First-principles data

crystal & symmetry & theory & result \\
\hline
NiBrCl$_{2}$ & P$\bar{1}$ & r²SCAN+rVV10 & cell volume (Z = 2) 191.4 Å³ \\
Cs$_{2}$LiCl$_{3}$ & Cmcm & r²SCAN+rVV10 & cell volume (24 atoms) 735.4 Å³; volume per atom 30.64 Å³ \\
V$_{4}$Ni$_{4}$SnSi$_{3}$ & P$\bar{4}$3m & PBE & cell volume 174.4 Å³; number of formula units Z 1 \\
Mg$_{4}$Ru$_{2}$AlIn & C2/m & r2SCAN & cell volume 588.0 Å³; number of formula units Z 4 \\
Co$_{3}$RhAs$_{4}$S$_{4}$ & R3 & HSE06 & cell volume (hexagonal axes, 36 atoms) 526.6 Å³ \\
CuW$_{2}$O$_{6}$ & R32 & r2SCAN & cell volume (hexagonal axes) 311.6 Å³; number of atoms in the cell 27; volume per atom 11.54 Å³ \\
RbCu$_{2}$FeF$_{6}$ & Fm$\bar{3}$m & PBE+U & cell volume 724.4 Å³; number of atoms in the cell 40; volume per atom 18.11 Å³ \\
BaMgZn$_{2}$Ge$_{2}$ & C2/m & r2SCAN & cell volume 263.4 Å³; number of formula units Z 2; volume per atom 21.95 Å³ \\
LiSbS$_{2}$ & C2/c & r2SCAN & cell volume (16 atoms) 339.1 Å³ \\
Sr$_{3}$Sc$_{2}$O$_{5}$Br$_{2}$ & I4/mmm & r2SCAN & cell volume (24 atoms) 428.9 Å³; volume per atom 17.87 Å³ \\
HfNbB$_{2}$ & P4/mmm & r2SCAN & cell volume 52.12 Å³; number of atoms in the cell 4 \\
Li$_{4}$Br$_{3}$(ClO$_{2}$)$_{3}$ & Pm & r²SCAN+rVV10 & cell volume 320.0 Å³; number of formula units Z 1 \\
RbVBr$_{3}$ & P6$_{3}$/mmc & PET-OMat-S (machine-learned potential) & cell volume (Z = 2) 324.8 Å³ \\
CuSnF$_{6}$ & P$\bar{1}$ & HSE06 & cell volume (8 atoms) 115.2 Å³ \\
Ti3PtS4Se2Te2 & P1 & HSE06+D3(BJ) & cell volume (Z = 1) 242.3 Å³ \\
Ni$_{3}$Cu & C2/m & PBEsol & cell volume 84.65 Å³; number of atoms in the cell 8; volume per atom 10.58 Å³ \\
HfTaNi$_{6}$ & P$\bar{6}$m2 & PBE & cell volume 101.2 Å³; number of formula units Z 1; volume per atom 12.65 Å³ \\
NiCo$_{2}$Si$_{2}$ & P3m1 & PBEsol & cell volume (5 atoms) 57.61 Å³ \\
trinickel phosphide & P6$_{3}$22 & LDA & cell volume (Z = 2) 92.89 Å³ \\
CsPbO(CO$_{3}$) & P1 & r2SCAN & cell volume (14 atoms) 242.3 Å³ \\
Ruddlesden–Popper Cs$_{3}$Cd$_{2}$Cl$_{7}$ & - & SevenNet-0 (machine-learned potential) & cell volume (24 atoms) 796.9 Å³ \\
Sc$_{2}$Pt$_{6}$B & Fm$\bar{3}$m & HSE06 & cell volume 545.0 Å³; number of formula units Z 4; volume per atom 15.14 Å³ \\
VCu$_{3}$P$_{2}$ & Cm & r²SCAN+rVV10 & cell volume 1797 Å³; number of formula units Z 24 \\
BaSrTiZrO$_{6}$ & Pmmm & PBEsol & cell volume 133.1 Å³; number of formula units Z 1 \\
Y$_{2}$CuAgSn & Amm2 & PET-OMAD-S (machine-learned potential) & cell volume 215.5 Å³; number of atoms in the cell 10 \\
ordered LaZn$_{1.5}$Cd$_{2.5}$ & C2 & MACE-MPA-0 (machine-learned potential) & cell volume 481.0 Å³; number of atoms in the cell 20 \\
CaCu$_{2}$Sn$_{2}$ & C2/m & r2SCAN & cell volume (10 atoms) 211.1 Å³ \\
AuInBi & P4/nmm & PBEsol & cell volume 154.9 Å³; number of formula units Z 2 \\
IrNi3Cu3 & I4mm & MACE-MPA-0 (machine-learned potential) & cell volume (Z = 2) 167.7 Å³ \\
scandium monoselenide & P$\bar{6}$m2 & r2SCAN & cell volume (Z = 1) 41.28 Å³ \\
LiICl2 & P63/mmc & rMS-RPBEl & cell volume 246.0 Å³; number of atoms in the cell 8 \\
YScS$_{3}$ & Pnma & r2SCAN & cell volume 426.0 Å³; number of atoms in the cell 20; volume per atom 21.30 Å³ \\